Crystal; Symmetry; Method; Remark; Result
LiSi2P3; Imm2, No. 44; r²SCAN; -; "unit cell volume 227.9 Å³; number of atoms in the cell 12"
BaMnO3; P-3m1; PBEsol; not the ground state; "unit cell volume 305.6 Å³; number of formula units Z 5"
barium aluminum tantalate; Fm-3m, No. 225; r²SCAN; -; unit cell volume (Z = 4) 507.2 Å³
InSiS3; P-31m; vdW-DF3-opt2; -; "unit cell volume 216.7 Å³; number of formula units Z 2"
2H delafossite copper indium oxide; -; PET-MAD-S 1.6 (machine-learned potential); -; "unit cell volume 109.2 Å³; number of atoms in the cell 8"
HfRuPt2; P4/mmm; r²SCAN; -; "unit cell volume 62.48 Å³; number of formula units Z 1; volume per atom 15.62 Å³"
ScAlN2; R-3m, No. 166; PET-OMAD-S (machine-learned potential); -; "unit cell volume (hexagonal axes) 116.8 Å³; number of formula units Z 3"
Ni3GeSb; P-6m2, No. 187; r²SCAN; -; unit cell volume (Z = 1) 69.45 Å³
Cu2GaAlSe4; Aem2, No. 39; PBEsol; -; "unit cell volume 689.7 Å³; number of formula units Z 4"
Zr3Al; Pm-3n; PBEsol; -; "unit cell volume 164.6 Å³; number of atoms in the cell 8"
wurtzite InSb; P63mc; LDA; -; "unit cell volume (Z = 2) 132.5 Å³; volume per atom 33.13 Å³"
C2Cl4S2; P2_1/c, No. 14; optB88-vdW; -; unit cell volume (Z = 2) 345.5 Å³
MnRu3Co; I4mm, No. 107; r²SCAN; "not the ground state; doubtful"; "unit cell volume 132.3 Å³; number of formula units Z 2"
ordered HfGe0.5Si0.5O4; P-4m2, No. 115; PET-OMat-S (machine-learned potential); -; "unit cell volume 293.6 Å³; number of atoms in the cell 12"
NaCl-type lutetium monoselenide; -; PET-OMat-S (machine-learned potential); -; "unit cell volume 179.1 Å³; number of formula units Z 4; volume per atom 22.39 Å³"
Sr4Al3InSn4; P3m1, No. 156; PBEsol; -; "unit cell volume 340.3 Å³; number of formula units Z 1"